- O3-NaTiS2 (R-3m): r2SCAN convex hull distance ΔE_hull 0.0 meV atom⁻¹, cohesive energy per atom 4.52 eV per atom, density of states at the Fermi level 0.26 per eV per atom, bare electronic specific heat coefficient γ 2.48 mJ/(mol K²), ρ 3.05 g cm⁻³
- TiCr3C2N2 (C2/m): PBEsol+DMFT electronic specific-heat coefficient γ 10.128 mJ/(mol K²)
- LaPt2As2 (I4/mmm): r2SCAN convex hull distance ΔE_hull 121 meV atom⁻¹, cohesive energy per atom 5.18 eV per atom, density of states at the Fermi level 0.49 per eV per atom, bare electronic specific heat coefficient γ 5.80 mJ/(mol K²), ρ 11.15 g cm⁻³, DFT+SOC formation energy -0.965 eV per atom
- Sr7CaCo3Fe5O24 (Cm): r²SCAN+U convex hull distance ΔE_hull 33 meV atom⁻¹, density of states at the Fermi level 0.11 per eV per atom, bare electronic specific heat coefficient γ 10.8 mJ/(mol K²), ρ 5.47 g cm⁻³
- RbFeTc2O8 (rubidium iron technetium oxide) (P-3m1): r²SCAN+U convex hull distance ΔE_hull 94 meV atom⁻¹, density of states at the Fermi level 0.29 per eV per atom, bare electronic specific heat coefficient γ 8.0 mJ/(mol K²), ρ 3.66 g cm⁻³
- MoWTl2O8 (molybdenum tungsten thallium oxide) (Immm): PBEsol+DMFT electronic specific-heat coefficient γ 17.42 mJ/(mol K²)
- Hf4VSSe9 (P3m1): PBEsol+DMFT electronic specific-heat coefficient γ 89.04 mJ/(mol K²)
- K3ZrIr2O9 (P63/mmc): r2SCAN vibrational entropy S_vib at T = 50 K 24 J/(mol K), vibrational entropy S_vib at T = 100 K 93 J/(mol K), vibrational entropy S_vib at T = 200 K 230 J/(mol K), vibrational entropy S_vib at T = 298 K 340 J/(mol K), vibrational entropy S_vib at T = 600 K 573 J/(mol K), vibrational entropy S_vib at T = 1000 K 756 J/(mol K)
- KIrP (potassium iridium phosphide) (P4/nmm): r²SCAN+rVV10 convex hull distance ΔE_hull 6 meV atom⁻¹, cohesive energy per atom 4.62 eV per atom, density of states at the Fermi level 0.47 per eV per atom, bare electronic specific heat coefficient γ 3.30 mJ/(mol K²), ρ 5.44 g cm⁻³, DFT+SOC formation energy -0.580 eV per atom
- Co3Ga2Ge (cobalt gallium germanide) (Cmmm): r2SCAN vibrational entropy S_vib at T = 50 K 10.8 J/(mol K), vibrational entropy S_vib at T = 100 K 51.6 J/(mol K), vibrational entropy S_vib at T = 200 K 129.0 J/(mol K), vibrational entropy S_vib at T = 298 K 183.0 J/(mol K), vibrational entropy S_vib at T = 600 K 283.8 J/(mol K), vibrational entropy S_vib at T = 1000 K 359.4 J/(mol K)
- Au5Zn4Ge (gold zinc germanide) (P4/mmm): r2SCAN convex hull distance ΔE_hull 82 meV atom⁻¹, cohesive energy per atom 2.80 eV per atom, density of states at the Fermi level 0.23 per eV per atom, bare electronic specific heat coefficient γ 5.5 mJ/(mol K²), ρ 13.56 g cm⁻³, DFT+SOC formation energy -0.115 eV per atom
- intermetallic Sc3Pd2Ga7 (Cmmm): r2SCAN convex hull distance ΔE_hull 81 meV atom⁻¹, cohesive energy per atom 3.97 eV per atom, density of states at the Fermi level 0.41 per eV per atom, bare electronic specific heat coefficient γ 11.5 mJ/(mol K²), ρ 6.55 g cm⁻³
- HfPd5Si (P4/mmm): r2SCAN vibrational entropy S_vib at T = 50 K 19.6 J/(mol K), vibrational entropy S_vib at T = 100 K 74.9 J/(mol K), vibrational entropy S_vib at T = 200 K 168.0 J/(mol K), vibrational entropy S_vib at T = 298 K 231.7 J/(mol K), vibrational entropy S_vib at T = 600 K 349.3 J/(mol K), vibrational entropy S_vib at T = 1000 K 437.5 J/(mol K)
- intermetallic Rh2Al (Pnma): r2SCAN convex hull distance ΔE_hull 62 meV atom⁻¹, cohesive energy per atom 5.54 eV per atom, density of states at the Fermi level 0.57 per eV per atom, bare electronic specific heat coefficient γ 4.02 mJ/(mol K²), ρ 9.51 g cm⁻³
- GeP2Se6 (R3): r²SCAN+rVV10 heat capacity at 50 K and constant volume 78.3 J/(mol K), heat capacity at 100 K and constant volume 139.5 J/(mol K), heat capacity at 200 K and constant volume 187.2 J/(mol K), heat capacity at 298 K and constant volume 204.3 J/(mol K), heat capacity at 600 K and constant volume 218.7 J/(mol K), heat capacity at 1000 K and constant volume 222.3 J/(mol K)
- Rb3Sr2UO6 (rubidium strontium uranium oxide) (C2/m): r²SCAN+U heat capacity at 50 K and constant volume 78 J/(mol K), heat capacity at 100 K and constant volume 154 J/(mol K), heat capacity at 200 K and constant volume 235 J/(mol K), heat capacity at 298 K and constant volume 265 J/(mol K), heat capacity at 600 K and constant volume 290 J/(mol K), heat capacity at 1000 K and constant volume 296 J/(mol K)